First-principles data

Formula & Symmetry & Theory & Re(ε) at 633 nm & Imaginary permittivity ε″ at 633 nm \\
\hline
triclinic AlGe & P$\bar{1}$ & r2SCAN & 18 & 31 \\
ScMgIrCu & F-43m & r2SCAN & -8.5 & 10 \\
CaMgGa4 & P-6m2 & r2SCAN & 23 & 42 \\
Sc6RhSe2 & P-62m & r2SCAN & -3.4 & 15 \\
orthorhombic Pd$_3$Sn$_2$ & Ibam & r2SCAN & -5.9 & 16 \\
Sr4CaSi3 & I4/mcm & r2SCAN & 15 & 11 \\
monoclinic Cu$_5$Au$_4$Zn$_2$ & P2/m & r2SCAN & -12 & 8.0 \\
tetragonal ScZrAu$_2$ & P4/mmm & r2SCAN & -4.3 & 8.1 \\
monoclinic Sr$_2$PdAu$_2$ & C2/m & r2SCAN & -0.32 & 10 \\
tetragonal Ba$_2$Zn$_4$GaSi$_3$ & P$\bar{4}$m2 & r2SCAN & 8.8 & 17 \\
Pd3Au2Zn & Cmmm & r2SCAN & -8.4 & 18 \\
cubic Tl$_2$RhBr$_6$ & Fm$\bar{3}$m & r2SCAN+rVV10 & 7.1 & 0.84 \\
orthorhombic Y$_2$RhSi & Amm2 & r2SCAN & -4.9 & 18 \\
tetragonal Y$_2$MgZn$_2$ & P4/mbm & r2SCAN & -3.9 & 16 \\
cubic Zr$_6$PdGa & Pm$\bar{3}$ & r2SCAN & -21 & 27 \\
cubic ZrAgAuZn & F$\bar{4}$3m & r2SCAN & -0.54 & 13 \\